Calculations on InGaPSb [P21/m] with PBEsol yield an E_form of 0.0 eV atom⁻¹.
Calculations on La3RuZn2 [P4/mmm] (-2.4% biaxial strain in the (001) plane, other dimensions held) with LAK yield an electronic DOS in a window of about ±0.2 eV centered on the Fermi energy of 0.907 states/eV per atom.
With r²SCAN, we obtain for CHf₂ [Fd-3m, no. 227] a real dielectric function ε1(633 nm) of -0.86 and an absorptive part ε2 of the complex permittivity for 633 nm light of 16.
Calculations on Pd4Ga3Al [R3] with r²SCAN yield a reflectance dip wavelength of 720 nm and a minimum reflectance of the dip of 52 %.
With r²SCAN, we obtain for GaO₆Tb₃ [Cmc2₁, no. 36] an elastic tensor component C11 of 267 GPa, an elastic tensor component C12 of 86.5 GPa, an elastic tensor component C13 of 98.0 GPa, an elastic tensor component C22 of 255 GPa, an elastic tensor component C23 of 96.6 GPa and an elastic tensor component C33 of 312 GPa.
With HSE06, we obtain for a vacancy on the Hf sublattice (VHf) in HfS₃ [P2₁/m, no. 11] a (-1/-2) level relative to the valence band maximum of 1.39 eV and a (-1/-2) level's depth below the conduction band minimum of 0.58 eV.
With r²SCAN, we obtain for Cu₂NiS₄Sb [I-42m, no. 121] a Fermi-level DOS projected onto Cu 3d orbitals (per eV per Cu atom) of 0.15, a Fermi-level DOS projected onto Ni 3d orbitals (per eV per Ni atom) of 0.82, a Fermi-level DOS projected onto Sb 5s orbitals (per eV per Sb atom) of 0.12, a Fermi-level DOS projected onto Sb 5p orbitals (per eV per Sb atom) of 0.073 and a Fermi-level DOS projected onto S 3p orbitals (per eV per S atom) of 0.24.
Calculations on CoGe₃NiPdPt₃Si₃ [P1, no. 1] (2 + 2 superlattice) with r²SCAN yield a volumetric mass density of 10.85 g cm⁻³, an avg. NN distance rNN of 2.403 Å, a lattice parameter along the a axis of 4.963 Å, a cell parameter along the b axis of 6.720 Å, a length of lattice vector c of 10.20 Å and an average nearest-neighbor distance around Si (CN = 6) of 2.467 Å.